First-principles data

Task: estimate the HSE result for CsAgAu2Se2 (C2/m) (C2/m order with 33% unlike pairs).
Answer: formation energy -0.57 eV/atom

Q: What does r²SCAN give for a substitutional H impurity at the O site in non-crystalline GeO (atomic ratio Ge:O = 33.3:66.7) (avg. over sites) (remark: the same calculation in HSE06 failed its lab check; a learned potential made the glass)?
A: The ε(+1/0) − Ev is 2.82 eV, the ε(0/−1) − Ev is 2.97 eV and the ε(+1/−1) − Ev is 2.90 eV.

Q: What does r2SCAN with HSE06 band edges give for a vacancy on the Te sublattice in sodium ditellurite (Na2Te2O5) (C2/c, #15) (crystallographic site 8f, atomic coordinates (0.06, 0.5, 0.18))?
A: The number of unpaired electrons in the +1 charge state is 1, the number of unpaired electrons in the 0 charge state is 0.00, the number of unpaired electrons in the -2 charge state is 0.00, the number of unpaired electrons in the -3 charge state is 1 and the number of unpaired electrons in the -4 charge state is 0.00.

Q: What does r²SCAN give for RuAuZn2 (P4/mmm)?
A: The real part of the dielectric constant at a wavelength of 633 nm is -4.9 and the imaginary part of the relative permittivity at 633 nm is 21.

Q: What does r2SCAN+rVV10 give for β-tellurium dioxide?
A: The cV(298 K) is 0.359 J/(g K).

Task: estimate the HSE result for ordered Rb0.5K0.5P3 (P4/mcc, #124).
Answer: calculated energy gap 1.71 eV

Task: estimate the r²SCAN result for Mn2CoAl3 (P4/mmm, #123).
Answer: unscreened plasma frequency 3.08 eV, Fermi velocity vF (rms) 3.56 ×10⁵ m/s, ρ·λ 21.0 ×10⁻¹⁶ Ω m², minimum plasma energy ħω_p 3.00 eV, largest principal value of ωp 3.23 eV and product of resistivity and electron mean free path along the most favourable axis 17.8 ×10⁻¹⁶ Ω m²

Q: What does r²SCAN give for NdMnGeH (P4/nmm, #129)?
A: The elastic constant C11 is 177 GPa, the elastic constant C12 is 31.7 GPa, the elastic constant C13 is 52.3 GPa, the elastic constant C33 is 98.9 GPa, the elastic constant C44 is 71.7 GPa and the elastic constant C66 is 55.7 GPa.

Task: estimate the HSE result for Sr8V6O19 (C2, #5).
Answer: maximum magnitude of the atomic-sphere moment μ(V) 1.44 Bohr magnetons

Task: estimate the PBEsol+DMFT at 600 K with U = 12 eV and a fixed double counting, paramagnetic result for spinel trinickel tetrasulfide (u: 12.0, double counting: fixed, kelvin: 600).
Answer: paramagnetic DMFT band gap 0.0 eV, DMFT mass enhancement 1.40, γ per formula unit (DMFT) 15.8 mJ/(mol K²), maximum single-axis long-lived local moment of the paramagnetic phase from DMFT 0.10 Bohr magnetons and maximum root-mean-square z component of the instantaneous local moment in DMFT 1.13 Bohr magnetons

Task: estimate the r2SCAN and r2SCAN+rVV10 result for PbSb2Te4 (R-3m).
Answer: maximum polar LO phonon wavenumber 163 cm⁻¹

Q: What does HSE06 + SOC give for conduction-band electrons in Ba2PN3 (P-1, #2)?
A: The maximum power factor divided by relaxation time at room temperature is 9.6 ×10¹⁰ W/(m K² s), the maximum power factor divided by relaxation time at 600 K is 26 ×10¹⁰ W/(m K² s) and the maximum power factor divided by relaxation time at 900 K is 47 ×10¹⁰ W/(m K² s).